SrRhIrGa2 [P4/nmm] by r2SCAN → unit cell volume 190.0 Å³, number of atoms in the cell 10
Mn4GeSi3 [No. 146] by r2SCAN → volume of the conventional unit cell (hexagonal axes) 293.0 Å³, number of formula units Z 3, volume per atom 12.21 Å³
ZrSiS [No. 129] by PET-MAD-S 1.6 (machine-learned potential) → cell volume 102.5 Å³, number of formula units Z 2
Ta2MoSiC4 [No. 156] by MACE-MPA-0 (machine-learned potential) → volume of the unit cell 102.4 Å³, number of atoms in the cell 8
Ca2FeIr4Ge3 [P-4m2] by r2SCAN → cell volume V 177.9 Å³, number of atoms in the cell 10
InGaAl2N4 [No. 111] by PBEsol+D3(BJ) → unit-cell volume 94.06 Å³, number of formula units Z 1
LiPrGe2 [Pnma] by r2SCAN → volume of the conventional unit cell 336.0 Å³, number of formula units Z 4
K2ZrTaN6 [I4/mmm] by r2SCAN → conventional cell volume (20 atoms) 300.9 Å³
ZrSe2 [No. 164] by LDA → cell volume V (Z = 1) 69.94 Å³
Co2Ni [C2/m] by r2SCAN → cell volume V 127.2 Å³, number of atoms in the cell 12
CoNi2Cu3Sn6 [No. 148] by SOGGA → unit cell volume (hexagonal axes) 618.2 Å³, number of atoms in the cell 36
PbAg2SiS3Se [P1] by HISS → unit cell volume (Z = 1) 188.5 Å³, volume per atom 23.56 Å³